First-principles data

[r2SCAN meta-GGA] TiCu2S4 in Imma: Cu 3d projected DOS at the Fermi level (states/eV per Cu atom) = 0.17, Ti 3d projected DOS at the Fermi level (states/eV per Ti atom) = 0.15, S 3p projected DOS at the Fermi level (states/eV per S atom) = 0.17
[r2SCAN meta-GGA] RhRuY2 in P4/mmm: Y 4d projected DOS at the Fermi level (states/eV per Y atom) = 0.33, Ru 4d projected DOS at the Fermi level (states/eV per Ru atom) = 0.40, Rh 4d projected DOS at the Fermi level (states/eV per Rh atom) = 0.37